Computed values

r²SCAN gives Sc₃Cu₄Si₄ (Immm) a resistivity temperature coefficient α at 300 K of 0.39 % per K, a volume resistivity at 77 K of 1.9 μΩ·cm, a resistivity of a 8 nm nanowire along the most favorable of the three axes at 300 K of 32 μΩ·cm, a current-weighted carrier mean free path ℓ (300 K) of 18 nm, a transport relaxation time τtr (Drude model, 300 K) of 29 fs and an electronic thermal conductivity LσT at 300 K (Wiedemann–Franz) of 44 W m⁻¹ K⁻¹.

PBEsol+SOC gives HfTi₂O (Cmmm) a resistivity temperature coefficient α at 300 K of 0.40 % per K, a volume resistivity at 77 K of 2.4 μΩ·cm, a resistivity of a 8 nm nanowire along the most favorable of the three axes at 300 K of 27 μΩ·cm, a current-weighted carrier mean free path ℓ (300 K) of 7.5 nm, a transport relaxation time τtr (Drude model, 300 K) of 17 fs and an electronic thermal conductivity LσT at 300 K (Wiedemann–Franz) of 32 W m⁻¹ K⁻¹.

GGA-PBEsol predicts that FeCu2Al7 (P4/mnc) has a resistivity temperature coefficient α at 300 K of 0.39 % per K, a volume resistivity at 77 K of 4.1 μΩ·cm, a resistivity of a 8 nm nanowire along the most favorable of the three axes at 300 K of 61 μΩ·cm, a current-weighted carrier mean free path ℓ (300 K) of 8.2 nm, a transport relaxation time τtr (Drude model, 300 K) of 14 fs and an electronic thermal conductivity LσT at 300 K (Wiedemann–Franz) of 21 W m⁻¹ K⁻¹.

r²SCAN predicts that Sc₅AsS₄ (Immm) has a resistivity temperature coefficient α at 300 K of 0.36 % per K, a volume resistivity at 77 K of 4.8 μΩ·cm, a resistivity of a 8 nm nanowire along the most favorable of the three axes at 300 K of 41 μΩ·cm, a current-weighted carrier mean free path ℓ (300 K) of 3.8 nm, a transport relaxation time τtr (Drude model, 300 K) of 5.2 fs and an electronic thermal conductivity LσT at 300 K (Wiedemann–Franz) of 23 W m⁻¹ K⁻¹.

r²SCAN predicts that Zr₂Ag (I4/mmm) has a resistivity temperature coefficient α at 300 K of 0.35 % per K, a volume resistivity at 77 K of 5.1 μΩ·cm, a resistivity of a 8 nm nanowire along the most favorable of the three axes at 300 K of 42 μΩ·cm, a current-weighted carrier mean free path ℓ (300 K) of 7.2 nm, a transport relaxation time τtr (Drude model, 300 K) of 12 fs and an electronic thermal conductivity LσT at 300 K (Wiedemann–Franz) of 28 W m⁻¹ K⁻¹.

PBEsol+SOC gives Y2HfN3 (P-3m1) a resistivity temperature coefficient α at 300 K of 0.47 % per K, a volume resistivity at 77 K of 0.96 μΩ·cm, a resistivity of a 8 nm nanowire along the most favorable of the three axes at 300 K of 32 μΩ·cm, a current-weighted carrier mean free path ℓ (300 K) of 12 nm, a transport relaxation time τtr (Drude model, 300 K) of 13 fs and an electronic thermal conductivity LσT at 300 K (Wiedemann–Franz) of 52 W m⁻¹ K⁻¹.

r²SCAN gives Mg₄RuIrGe₂ (P6̄m2) a resistivity temperature coefficient α at 300 K of 0.35 % per K, a volume resistivity at 77 K of 5.5 μΩ·cm, a resistivity of a 8 nm nanowire along the most favorable of the three axes at 300 K of 31 μΩ·cm, a current-weighted carrier mean free path ℓ (300 K) of 5.1 nm, a transport relaxation time τtr (Drude model, 300 K) of 6.4 fs and an electronic thermal conductivity LσT at 300 K (Wiedemann–Franz) of 25 W m⁻¹ K⁻¹.

PBEsol+SOC gives YScAu₄ (P4/mmm) a resistivity temperature coefficient α at 300 K of 0.35 % per K, a volume resistivity at 77 K of 2.5 μΩ·cm, a resistivity of a 8 nm nanowire along the most favorable of the three axes at 300 K of 27 μΩ·cm, a current-weighted carrier mean free path ℓ (300 K) of 14 nm, a transport relaxation time τtr (Drude model, 300 K) of 21 fs and an electronic thermal conductivity LσT at 300 K (Wiedemann–Franz) of 57 W m⁻¹ K⁻¹.